Computed values

HSE gives a (010)-oriented Ca₂CrN₃ surface in P-1, triclinic (Ca termination above N, from the bulk band edges) (remark: The ionisation energy lies outside the usual range, so it may be wrong) a surface IP of 2.19 eV. r2SCAN+U predicts that a (100)-oriented BiMnVO₅ surface in P-1, triclinic (BiO termination above O, from the bulk band edges) has a surface IP of 5.04 eV. r²SCAN gives a (110)-oriented Pb₂HgO₂Cl₂ surface in C2/m, monoclinic (d_slab = 3.7 Å) a surface IP of 5.99 eV. HSE predicts that a (010)-oriented Cu₂MgSiSe₄ surface in Pmn2₁, orthorhombic (2 Se termination above 2 Cu, from the bulk band edges) has a surface IP of 5.65 eV. HSE predicts that the (100) surface of LiNbWO6 in P-421m (ending in 3 O over LiNbW, from the bulk band edges) has a surface IP of 8.51 eV. r2SCAN+rVV10 predicts that a (100)-oriented La₃Au₃Sb₄ surface in I-43d, cubic (half a plane of La₂Au₂ termination above 2 Sb, from the bulk band edges) has a surface IP of 4.30 eV. HSE predicts that a (001)-oriented BaCu₂Te₂ surface in Pnma, orthorhombic (CuTe termination above Cu, from the bulk band edges) has a surface IP of 4.72 eV. HSE predicts that a (110)-oriented Ca₄GeSe₅ surface in I4, tetragonal (half a plane of GeSe termination above CaSe, from the bulk band edges) has a surface IP of 5.44 eV. r2SCAN+rVV10 gives a (130)-oriented Ba₃Sb₄ surface in Fdd2, orthorhombic (0.5 Ba (out of 3 Ba) termination above half a plane of Sb, half a plane of Sb and Sb, from the bulk band edges) a surface IP of 3.77 eV. HSE gives a (110)-oriented CuCrSnS₄ surface in Imma, orthorhombic (half a plane of Cu termination above S, from the bulk band edges) a surface IP of 6.02 eV. r2SCAN+rVV10 predicts that a (10-1)-oriented BiAs₃S₆ surface in P2₁/m, monoclinic (As termination above S, from the bulk band edges) has a surface IP of 5.23 eV. r2SCAN+rVV10 gives a (10-11)-oriented Te surface in R-3, rhombohedral (Te termination above Te, Te, Te and Te, from the bulk band edges) a surface IP of 4.89 eV. When Te (P3121) is measured, the surface ionisation energy is 4.9 eV (photoemission threshold). HSE predicts that a (20-1)-oriented La₄Al₂O₉ surface in P2₁/c, monoclinic (AlO₂ termination above La₄O₅, from the bulk band edges) has a surface IP of 5.99 eV. HSE gives a (0001)-oriented HgGa₂Se₂ surface in R-3m, rhombohedral (Se termination above Ga, from the bulk band edges) a surface IP of 5.58 eV. HISS gives a neutral S-site vacancy (6-fold site) in a sheet of CaBi₂S₄ (cell size N_atoms = 28) (remark: doubtful) an IP of 5.54 eV. r²SCAN predicts that a (010)-oriented TiGeO₄ surface in Cmmm, orthorhombic has a surface IP of 7.82 eV.